| formula | space group | method | result |
|---|---|---|---|
| (AsF3)(BF3) | P21, No. 4 | r2SCAN+rVV10 | unit-cell volume 222.4 Å³; number of formula units Z 2 |
| Ru2HfSi | P4/mmm, No. 123 | DFT-LDA | conventional cell volume (4 atoms) 56.24 Å³ |
| KHg2MnBr8 | P-1, No. 2 | r2SCAN+U+rVV10 | volume of the conventional unit cell (Z = 1) 369.0 Å³ |
| Zn4TiO5 | Cmc21, No. 36 | r2SCAN+U | unit-cell volume 1846 Å³; number of atoms in the cell 160 |
| LaNi2Ge3 | I4/mmm, No. 139 | r²SCAN | conventional cell volume (Z = 4) 421.2 Å³ |
| SrAgAs | P-6m2, No. 187 | r²SCAN | conventional cell volume (Z = 1) 76.02 Å³ |
| ZrSnO4 | Cmmm, No. 65 | rigid-ion Morse (force field) | unit cell volume 148.6 Å³; number of atoms in the cell 12 |
| tetragonal YOF | - | r²SCAN | unit cell volume 80.10 Å³; number of atoms in the cell 6 |
| ThBC | P4122 | r2SCAN+rVV10 | unit cell volume (24 atoms) 361.2 Å³; volume per atom 15.05 Å³ |
| Cr2SiO4 | Fddd, No. 70 | GGA-PBE | unit cell volume (Z = 8) 632.8 Å³ |
| ZnZrO3 | R3c, No. 161 | MACE-MPA-0 (machine-learned potential) | unit cell volume (hexagonal axes) 366.5 Å³; number of atoms in the cell 30 |
| In16Ga15Ge2P31 | R3m, No. 160 | r2SCANh | unit cell volume (hexagonal axes, 192 atoms) 4422 Å³ |